formula  symmetry  functional  result
orthorhombic Y-Rh-Pt-Al compound Y2RhPtAl4  Amm2  r2SCAN  field gradient Vzz (Rh) -1.66 ×10²¹ V/m²
trigonal Sc-Rh-In compound Sc2Rh3In  P-3m1  r2SCAN  field gradient Vzz (In) 0.56 ×10²¹ V/m²; field gradient's asymmetry (In) 0.00; quadrupole coupling size (In) 10.4 MHz; highest NQR line (In) 1.74 MHz
rhombohedral sodium cerium protactinium sulfide (Na3Ce3PaS8)  R-3m  r²SCAN+rVV10  field gradient Vzz (Na) -0.094 ×10²¹ V/m²; field gradient's asymmetry (Na) 0.38; quadrupole coupling size (Na) 0.237 MHz; highest NQR line (Na) 0.122 MHz
orthorhombic cesium strontium vanadium fluoride (CsSrVF6)  Imma  r²SCAN+U  field gradient Vzz (Cs) 6.20 ×10²¹ V/m²; field gradient's asymmetry (Cs) 0.29; quadrupole coupling size (Cs) 0.514 MHz; highest NQR line (Cs) 0.109 MHz; field gradient Vzz (Sr) -8.41 ×10²¹ V/m²; field gradient's asymmetry (Sr) 0.90
monoclinic Ac2CuP2O  C2/m  r2SCAN  field gradient Vzz (Cu) 11.1 ×10²¹ V/m²; field gradient's asymmetry (Cu) 0.33; quadrupole coupling size (Cu) 58.8 MHz; highest NQR line (Cu) 29.9 MHz; field gradient Vzz (O) 0.42 ×10²¹ V/m²; field gradient's asymmetry (O) 0.97
tetragonal Ba-Pd-Au-Sn compound Ba2Pd4AuSn3  P-4m2  r2SCAN  field gradient Vzz (Ba) 1.52 ×10²¹ V/m²; field gradient's asymmetry (Ba) 0.55; quadrupole coupling size (Ba) 8.67 MHz; highest NQR line (Ba) 4.55 MHz
monoclinic Zn2InAsO6  C2/c  r2SCAN  field gradient Vzz (Zn) 2.12 ×10²¹ V/m²; field gradient's asymmetry (Zn) 1; quadrupole coupling size (Zn) 6.24 MHz; highest NQR line (Zn) 1.65 MHz; field gradient Vzz (In) 10.7 ×10²¹ V/m²; field gradient's asymmetry (In) 0.21
cubic francium lithium molybdenum oxide (FrLiMoO4)  F-43m  r²SCAN+U  field gradient Vzz (Fr) 0.00 ×10²¹ V/m²; field gradient Vzz (Li) 0.00 ×10²¹ V/m²; field gradient Vzz (Mo) 0.00 ×10²¹ V/m²; field gradient Vzz (O) 1.24 ×10²¹ V/m²; field gradient's asymmetry (O) 0.00; quadrupole coupling size (O) 0.770 MHz
tetragonal lanthanum silver niobium oxide (LaAgNb2O7)  I-4m2  r2SCAN  field gradient Vzz (Ag) 1.64 ×10²¹ V/m²; field gradient's asymmetry (Ag) 0.00; field gradient Vzz (La) 3.59 ×10²¹ V/m²; field gradient's asymmetry (La) 0.00; quadrupole coupling size (La) 17.9 MHz; highest NQR line (La) 3.84 MHz
orthorhombic Sc-Ag-In compound Sc2Ag3In3  Pmmm  r2SCAN  field gradient Vzz (Sc) 0.25 ×10²¹ V/m²; field gradient's asymmetry (Sc) 0.31; quadrupole coupling size (Sc) 1.33 MHz; highest NQR line (Sc) 0.282 MHz
monoclinic Ag-Zn-Ga compound Ag2Zn4Ga  C2/m  r2SCAN  field gradient Vzz (Zn) 3.43 ×10²¹ V/m²; field gradient's asymmetry (Zn) 0.17; quadrupole coupling size (Zn) 10.1 MHz; highest NQR line (Zn) 3.02 MHz; field gradient Vzz (Ga) -3.74 ×10²¹ V/m²; field gradient's asymmetry (Ga) 0.98
monoclinic potassium magnesium neptunium sulfide (K2MgNp2S6)  C2/m  r²SCAN+rVV10  field gradient Vzz (K) -1.83 ×10²¹ V/m²; field gradient's asymmetry (K) 0.09; quadrupole coupling size (K) 2.66 MHz; highest NQR line (K) 1.33 MHz; field gradient Vzz (Mg) -0.50 ×10²¹ V/m²; field gradient's asymmetry (Mg) 0.39
cubic silver bismuth sulfide (AgBi2S4)  Fd-3m  r²SCAN+rVV10  field gradient Vzz (Ag) 0.00 ×10²¹ V/m²; field gradient Vzz (Bi) -5.87 ×10²¹ V/m²; field gradient's asymmetry (Bi) 0.00; quadrupole coupling size (Bi) 59.9 MHz; highest NQR line (Bi) 9.99 MHz; field gradient Vzz (S) 3.81 ×10²¹ V/m²
rhombohedral Hf-Ta-Fe compound Hf2Ta5Fe6  R-3m  r2SCAN  field gradient Vzz (Hf) 0.35 ×10²¹ V/m²; field gradient's asymmetry (Hf) 0.00; quadrupole coupling size (Hf) 28.7 MHz; highest NQR line (Hf) 6.15 MHz; field gradient Vzz (Fe) -2.46 ×10²¹ V/m²; field gradient's asymmetry (Fe) 0.03
monoclinic BaTeSe2  P2/m  r²SCAN+rVV10  field gradient Vzz (Se) -25.6 ×10²¹ V/m²; field gradient's asymmetry (Se) 0.05
tetragonal Pd-Zn-Al compound Pd9ZnAl2  P4/mmm  r2SCAN  field gradient Vzz (Zn) 0.45 ×10²¹ V/m²; field gradient's asymmetry (Zn) 0.00; quadrupole coupling size (Zn) 1.34 MHz; highest NQR line (Zn) 0.402 MHz; field gradient Vzz (Al) -0.12 ×10²¹ V/m²; field gradient's asymmetry (Al) 0.00